When rhombohedral CrMoSi3C5 in R3m, #160 is calculated with PET-OMat-S (machine-learned potential), the unit-cell volume (hexagonal axes) is 333.3 Å³ and the number of atoms in the cell is 30.
When hexagonal CoCu in P-6m2, #187 is calculated with GGA-PBEsol, the unit cell volume is 21.73 Å³ and the number of formula units Z is 1.
When monoclinic Si5Se6 in C2/m, #12 is calculated with GGA-PBEsol, the conventional cell volume is 438.2 Å³ and the number of atoms in the cell is 22.
When trigonal Al3SbAs2 in P3m1, #156 is calculated with GGA-PBEsol, the volume of the conventional unit cell is 149.9 Å³ and the number of formula units Z is 1.
When cubic WIr3 in Pm-3m, #221 is calculated with MACE-MPA-0 (machine-learned potential), the unit-cell volume is 58.68 Å³ and the number of formula units Z is 1.
We ran r2SCAN+U on KLi8CuCo5Si5O20 in Pc and found that its unit cell volume is 879.2 Å³ and its number of atoms in the cell is 80.
We ran PET-MAD-S 1.6 (machine-learned potential) on Ca2LaAlN in Cmmm and found that its unit cell volume (10 atoms) is 244.1 Å³.
When SrGdBi in P4/nmm is calculated with r2SCAN+rVV10, the volume of the conventional unit cell is 206.6 Å³ and the number of formula units Z is 2.